Simulation summary

Cu3GeTe4 (I-42m) | r2SCAN+rVV10 (remark: metallic, and in good metals electrons carry most of the heat) | B/G: 2.82 | longitudinal sound velocity vL: 3.81 km/s | transverse sound velocity: 1.87 km/s | average elastic wave velocity vm: 2.10 km/s | Debye temperature θD: 211 K | lower limit of lattice thermal conductivity: 0.48 W m⁻¹ K⁻¹
Hf2NbZn (P4/mmm) | DFT-r2SCAN | density of states at the Fermi level with spin-orbit coupling: 1.07 per eV per atom | cohesive energy per atom with spin-orbit coupling (SOC): 5.05 eV atom⁻¹